DFT results

1. (010)-oriented CuMgInTe<sub>3</sub> surface (Cm), terminated by CuMgInTe<sub>3</sub> over CuMgInTe<sub>3</sub>: r2SCAN+rVV10 outer atoms move out from slab middle (Cu) -0.63 Å, outer atoms move out from slab middle (Te) 0.23 Å, outer atoms move out from slab middle (In) -0.54 Å, outer atoms move out from slab middle (Mg) -0.55 Å
2. Pd5SnSi (P4/mmm), (100) surface, ending in half a plane of Pd2Sn over Pd3Si: DFT (r2SCAN) outer atoms move out from slab middle (Pd) -0.14 Å, outer atoms move out from slab middle (Sn) -0.10 Å
3. (123)-oriented Sc<sub>5</sub>ZrIn<sub>6</sub> surface (Immm), terminated by Sc<sub>5</sub>ZrIn<sub>6</sub> over Sc<sub>5</sub>ZrIn<sub>6</sub>: DFT (r2SCAN) outer atoms move out from slab middle (Sc) -0.02 Å, outer atoms move out from slab middle (In) 0.09 Å, outer atoms move out from slab middle (Zr) -0.16 Å
4. Ba7Bi3O2 (I4/mmm), (103) surface, ending in half a plane of Bi over Ba: r2SCAN+rVV10 outer atoms move out from slab middle (Bi) -0.39 Å
5. (101)-oriented MoN surface (Pnma), terminated by N over 2 Mo: DFT (r2SCAN) outer atoms move out from slab middle (N) -0.07 Å
6. (101)-oriented HoCoGa surface (Pnma), terminated by Ho over Ga: DFT (r2SCAN) outer atoms move out from slab middle (Ho) -0.12 Å
7. Mn2Fe21B6 (Fm-3m), (111) surface, ending in 3 Fe over 3 Fe and 3 B: DFT (r2SCAN) outer atoms move out from slab middle (Fe) -0.09 Å
8. (10-10)-oriented 2H-AuAlO<sub>2</sub> surface (P6<sub>3</sub>/mmc), terminated by AuO<sub>2</sub> over 2 Al: DFT (r2SCAN) outer atoms move out from slab middle (Au) 0.08 Å, outer atoms move out from slab middle (O) -0.06 Å